Simulation summary

triclinic ZnGa₂SeS₃ (P1), free carriers (electrons) | HSE06 + spin-orbit coupling | maximum PF/τ at 300 K with a Seebeck coefficient of at least 100 μV/K in magnitude 1.9 ×10¹⁰ W/(m K² s) | maximum PF/τ at 600 K with a Seebeck coefficient of at least 100 μV/K in magnitude 5.2 ×10¹⁰ W/(m K² s) | maximum PF/τ at 900 K with a Seebeck coefficient of at least 100 μV/K in magnitude 13 ×10¹⁰ W/(m K² s)
Mg2AgGaAl (P21/m) | r²SCAN | C11 76.7 GPa | C12 48.0 GPa | C13 40.3 GPa | C22 111 GPa | C23 47.0 GPa | C33 121 GPa
LaZnInGa2 (Imm2) | PBEsol | frequency of the lowest Γ-point optical mode (negative values denote imaginary frequencies) 48.11 1/cm | electron-phonon coupling constant λ 0.231 | electron mean free path λ (300 K) 13.14 nm
hexagonal Sr₃(BO₃)P (P6₃/mmc), absolute temperature 600 K | r²SCAN | a-axis lattice thermal conductivity of a single 100 nm grain 1.4 W/m·K | lattice thermal conductivity κL of an individual 100 nm crystallite along the b axis 1.4 W/m·K | single-grain lattice thermal conductivity κl (c axis, 100 nm grain) 1.1 W/m·K
orthorhombic Pd₂PtCu (Cmmm) | r²SCAN | C11 302 GPa | C12 180 GPa | C13 122 GPa | C22 260 GPa | C23 169 GPa | C33 327 GPa
Cm InGa3N4(010) [wurtzite (11-20)] on Pnma SrCO3(001) | r2SCAN+rVV10 | W_sep 0.916 J/m² | shortest interatomic distance across the interface 2.01 Å | dipole potential step across the interface 1.85 eV
triclinic CeHf₇O₁₆ (P1) | r²SCAN | √⟨u²⟩ per Cartesian component for Ce at 0 K 0.029 Å | √⟨u²⟩ per Cartesian component for Hf at 0 K 0.027 Å | √⟨u²⟩ per Cartesian component for O at 0 K 0.053 Å
tetragonal Zn₂OS (I4̄2d), sulfur self-interstitial (Sᵢ) | r2SCAN with HSE06 band edges | 0–0 transition energy for electron capture starting from charge state +1 1.85 eV | lattice reorganization energy λ (e⁻ capture, initial q = +1) 0.46 eV | average phonon energy ⟨ħω⟩ for electron trapping at a defect of charge +1 45 meV | HR factor S, lower limit (e⁻ capture, charge state +1) 10.3 | classical electron capture barrier ΔEb (initial charge +1) 1.06 eV | free-to-bound emission peak (radiative electron capture, initial q = +1) 1.39 eV
tetragonal Na₂BeSiSe₄ (I4̄) | HSE06 | calculated min. direct gap 3.69 eV | calculated Eg (with SOC) 3.64 eV
rhombohedral Li₂CaMg₂ON₂ (R3̄m) | HSE06 | calculated min. direct gap 3.33 eV
rhombohedral ordered Ga₀.₅Al₀.₅P₀.₇₅Sb₀.₂₅ (R3m) | PBEsol | frequency of the lowest Γ-point optical mode (negative values denote imaginary frequencies) 45.36 1/cm
orthorhombic Rb₂BePo₂ (Ibam) | r2SCAN+rVV10 | E_hull 0.0 meV atom⁻¹ | crystal binding energy relative to isolated atoms 2.85 eV atom⁻¹ | ρ 5.22 g/cm3 | heat of formation with spin-orbit effects included -0.671 eV atom⁻¹
Zn4ZrTiO8 (C2/m) | r2SCAN shifted to the HSE06 gap | refractive index along the b axis at 589 nm 2.05 | principal refractive index at 589 nm (axis inclined 3° to c) 2.12 | refractive index at 589 nm nearly parallel to a* 2.16
cubic TiCoRhSn (F4̄3m) | r²SCAN | shear modulus 71.9 GPa | E-modulus 190 GPa | Poisson ratio 0.32 | ρ 9.08 g/cm3 | B 181 GPa | A^U 1.0
cubic PuRu (Pm3̄m), (110) face, 11.7 Å thick film | LDA (remark: doubtful: it includes the strain energy of another functional's geometry) | surface energy per unit area 1.47 J/m²
A15 Cr₃Ge, aluminum at the chromium position (AlCr), 1 out of 24 | PET-OMat-S (machine-learned potential) | substitutional energy 0.78 eV
triclinic C₅H₃ClN₂O₂ (P1), at 6 GPa | r2SCAN+rVV10 | calculated E_gap 2.40 eV
Au2AgIn (Fm-3m) | r²SCAN | shortest Au–Ag bond length 2.88 Å | shortest Au–In bond length 2.88 Å
tetragonal ordered Mg₀.₅Zn₀.₅BeSe₂ (P4̄2m) | DD-RSH-CAM | calculated E_gap 4.13 eV
Th3Si2 (P4/mbm) | MACE-MPA-0 (a learned potential that was trained on PBE), at its own relaxed structure and not DFT's | formation energy from the elements -0.66 eV atom⁻¹ [experiment: formation enthalpy = -279.6 kJ/mol (298 K)]
Si7C9 (P3m1) | r2SCAN+rVV10 with the gap of HSE06, with independent particles | largest principal refractive index in the long-wavelength limit 2.56 | Wemple–DiDomenico oscillator energy 8.3 eV
orthorhombic ordered Cd₀.₇₅Mg₀.₂₅Se₀.₂₅Te₀.₇₅ (Pmm2) | r²SCAN | frequency of the lowest Γ-point optical mode (negative values denote imaginary frequencies) 33.95 1/cm | directionally averaged lattice thermal conductivity κL at 300 K 4.358 W/m·K | average lattice thermal conductivity of the isotopically pure crystal at 300 K 4.428 W/m·K
AgAlSnTe4 (I-4), electrons | HSE06 + spin-orbit coupling | 300 K Seebeck coefficient when doped to 1e+18 carriers per cubic centimeter -373 μV/K | 300 K Seebeck coefficient when doped to 1e+19 carriers per cubic centimeter -186 μV/K | 300 K Seebeck coefficient when doped to 1e+20 carriers per cubic centimeter -58 μV/K | 300 K Seebeck coefficient when doped to 1e+21 carriers per cubic centimeter -39 μV/K
tetragonal CaTiO₃ (I4/mcm), uniaxial strain ∥ [110]: +0.75% | AM05 (remark: doubtful) | harmonic mean of the directional hole effective masses 1.888 mₑ